When MgVO2 (R-3m) is calculated with r2SCANh, the volume of the conventional unit cell (hexagonal axes) is 114.4 Å³ and the number of formula units Z is 3.
We ran r2SCAN on ZrTiNi4 (F-43m) and found that its volume of the conventional unit cell is 312.2 Å³, its number of formula units Z is 4 and its volume per atom is 13.01 Å³.
We ran PBE on ScLuO3 (P3m1) and found that its volume of the conventional unit cell (Z = 1) is 60.09 Å³.
We ran EAM (force field) on Co3Pt4Cu (P4/mmm) and found that its volume of the conventional unit cell is 102.9 Å³ and its number of atoms in the cell is 8.
When ordered HfTa0.5Nb0.5Ge (Immm) is calculated with r2SCAN+D3(BJ)-ATM+SOC, the volume of the conventional unit cell is 216.6 Å³ and the number of atoms in the cell is 12.
We ran r2SCAN on ScB4N5 (R3m) and found that its volume of the conventional unit cell (hexagonal axes) is 217.2 Å³, its number of atoms in the cell is 30 and its volume per atom is 7.239 Å³.
We ran r2SCAN+rVV10 on TlY2CuS4 (Cmcm) and found that its volume of the conventional unit cell is 723.8 Å³ and its number of atoms in the cell is 32.
We ran PBEsol+U on Ca3BeN2O (P4/mmm) and found that its volume of the conventional unit cell (Z = 1) is 98.07 Å³.
When Hf2CN (Fd-3m) is calculated with PET-OMat-S (machine-learned potential), the volume of the conventional unit cell (Z = 16) is 775.5 Å³.
We ran r2SCAN+rVV10 on rubidium lead fluoride (RbPbF3) (R3c) and found that its volume of the conventional unit cell (hexagonal axes) is 596.4 Å³, its number of formula units Z is 6 and its volume per atom is 19.88 Å³.
When La2YbSe4 (I-42d) is calculated with r2SCAN+rVV10, the volume of the conventional unit cell (Z = 4) is 721.0 Å³.
When B3 magnesium telluride is calculated with BLYP, the volume of the conventional unit cell is 286.3 Å³, the number of formula units Z is 4 and the volume per atom is 35.79 Å³.
When Li7Cu (Cmmm) is calculated with r2SCAN, the volume of the conventional unit cell is 291.7 Å³ and the number of atoms in the cell is 16.
We ran r2SCAN on Mn5Pd6Sn (P2/m) and found that its volume of the conventional unit cell is 184.1 Å³, its number of formula units Z is 1 and its volume per atom is 15.34 Å³.
We ran LDA on GaCdBi2 (Fm-3m) and found that its volume of the conventional unit cell is 403.1 Å³ and its number of formula units Z is 4.
When tetragonal WSi2 (I4/mmm) is calculated with r2SCAN+D3(BJ), the volume of the conventional unit cell (6 atoms) is 79.36 Å³.
We ran PBEsol on Mo2As3 (C2/m) and found that its volume of the conventional unit cell is 337.8 Å³ and its number of formula units Z is 4.
We ran PBEsol on CaInAl (P-62m) and found that its volume of the conventional unit cell is 217.7 Å³ and its number of atoms in the cell is 9.
When Cd2GePbAs4 (Fmm2) is calculated with PET-MAD-S 1.6 (machine-learned potential), the volume of the conventional unit cell is 880.5 Å³ and the number of formula units Z is 4.
We ran r2SCAN on Ni5Si (P4/mmm) and found that its volume of the conventional unit cell (Z = 2) is 125.6 Å³.
We ran PBE on body-centered tetragonal indium and found that its volume of the conventional unit cell (2 atoms) is 54.53 Å³.
We ran PET-OMat-S (machine-learned potential) on Pb4Se5S3 (Cm) and found that its volume of the conventional unit cell is 693.5 Å³ and its number of formula units Z is 2.
We ran r2SCAN+rVV10 on K3CePr2Se6 (C2/m) and found that its volume of the conventional unit cell (Z = 2) is 744.7 Å³.
We ran HSE06 on ordered Ta0.5Nb0.5VN2 (Pmm2) and found that its volume of the conventional unit cell is 76.53 Å³ and its number of atoms in the cell is 8.